Simulation summary

Within MS-B86bl, platinum ditelluride (space group Fd3̄m, no. 227) is found to have a volume of the unit cell of 1437 Å³ and a number of atoms in the cell of 48.

Within DFT (r2SCAN), Mg2Ag5Ga4 (space group P-1) is found to have a volume of the unit cell (Z = 1) of 195.5 Å³.

Within rVV10, TaSnS2Se2 (space group P3m1) is found to have a volume of the unit cell (6 atoms) of 138.2 Å³.

Within DFT (r2SCAN), Au₅Zn (space group R32, no. 155) is found to have a cell volume (hexagonal axes) of 306.2 Å³ and a number of atoms in the cell of 18.

Within DFT (r2SCAN), YScGe (space group P4/nmm) is found to have a unit cell volume (6 atoms) of 139.1 Å³.

Within DFT (r2SCAN), RuZn₅ (space group Immm, no. 71) is found to have a conventional cell volume of 162.8 Å³ and a number of formula units Z of 2.

Within PET-MAD-S 1.6 (machine-learned potential), AlGa3P4 (space group P-43m) is found to have a cell volume V (8 atoms) of 162.5 Å³.

Within PET-OMat-S (machine-learned potential), PdNiGeSi (space group Pmn21) is found to have a unit cell volume of 115.3 Å³ and a number of atoms in the cell of 8.

Pb₂EuI₆ (space group R3̄m, no. 166) was studied in r2SCAN+rVV10, where its unit-cell volume (hexagonal axes) equals 1155 Å³ and its number of formula units Z equals 3.

Within PET-MAD-S 1.6+D3(BJ) (machine-learned potential), Rb₂HfCl₄Br₂ (space group I4/mmm, no. 139) is found to have a cell volume (18 atoms) of 537.4 Å³ and a volume per atom of 29.85 Å³.

Within PET-OMAD-S (machine-learned potential), wurtzite boron phosphide is found to have a cell volume of 46.23 Å³, a number of formula units Z of 2 and a volume per atom of 11.56 Å³.

Zr₂GeSiO₈ (space group P2/m, no. 10) was studied in DFT (r2SCAN), where its unit cell volume equals 128.5 Å³ and its number of formula units Z equals 1.

Within B3LYP, Cu16RuSi7O24 (space group P1) is found to have a volume of the conventional unit cell (48 atoms) of 674.9 Å³.

Within PET-OMAD-S+D3(BJ) (machine-learned potential), W₅S₆Se₄ (space group Cm, no. 8) is found to have a unit cell volume of 524.9 Å³ and a number of formula units Z of 2.

Within DFT (r2SCAN), HoAl₃ (space group Pm3̄m, no. 221) is found to have a unit cell volume (Z = 1) of 75.00 Å³.

ZrRuFeSn (space group P4̄3m, no. 215) was studied in r2SCAN+rVV10, where its volume of the unit cell equals 251.1 Å³, its number of atoms in the cell equals 16 and its volume per atom equals 15.69 Å³.